NbVPd2 (P4/mmm)
functional: DFT (r2SCAN)
remark: The state that began with all its spins parallel has moments of quite other sizes, and lies 9.5 meV per spin above this order in r2SCAN, which is far more than in the model. So its spins don't follow the model, and none of these values can be relied on
mean atomic spin moment of vanadium including its induced spin density: 1.28 μB

YAu on InP(001)
functional: DFT (r2SCAN)
interfacial energy σ: -1.07 J/m^2

cubic Fr4Br3Cl (Pm-3m)
functional: r2SCAN with spin–orbit coupling
spin splitting ΔEVB: 0.00 meV
valence-band spin-splitting strength αv: 0.00 eV Å
magnitude of the conduction-band spin splitting: 0.00 meV
linear spin-splitting coefficient of the conduction band: 0.00 eV Å

K2Zr2O5 (Pnna)
functional: r2SCAN shifted to the HSE06 gap
refractive index n (λ → ∞): 1.86
high-frequency dielectric constant: 3.47
n(589 nm): 1.89
optical anisotropy Δn in the long-wavelength limit: 0.034
double refraction for 589 nm light: 0.037
Abbe's number: 39

monoclinic Ca3NiGa3 (C2/m)
functional: DFT (r2SCAN)
mean atomic volume: 23.0 A^3/atom

monoclinic SrSn3Te4 (Pm)
functional: hybrid DFT (HSE06)
calculated smallest valence-to-conduction band separation at the same k-point: 0.57 eV

monoclinic SnV4O12 (C2)
functional: r2SCAN+rVV10
mass density: 3.49 g/cm³
formation energy ΔEcp relative to the most competing phases: 57 meV per atom
E_coh per atom: 5.73 eV per atom

orthorhombic KBePO4 (Pna21), point defect Al_Be
functional: r2SCAN with HSE06 band edges
zero-phonon line energy E_ZPL for capture of a hole by the defect with charge -1: 5.18 eV
structural relaxation energy after a defect of charge -1 captures a hole: 2.82 eV
PL band maximum ħω_max for radiative capture of a VBM hole in charge state -1: 2.37 eV
full width at half maximum of the emission band at 300 K for hole capture at charge -1: 0.99 eV

tetragonal Ba2Ir9Al9 (P4/nmm)
functional: r2SCAN+rVV10
calculated band gap Eg: 0.00 eV

chalcopyrite AgAlSe2 (I-42d), holes
functional: HSE06 with spin–orbit coupling
maximum PF/τ at 300 K: 17 ×10¹⁰ W/(m K² s)
maximum PF/τ at 600 K: 36 ×10¹⁰ W/(m K² s)
maximum PF/τ at 900 K: 45 ×10¹⁰ W/(m K² s)

Be2SeS (R3m)
functional: DFT (r2SCAN)
B0: 88 GPa

orthorhombic Sc7Au2S2 (Imm2)
functional: DFT (r2SCAN)
B0: 89 GPa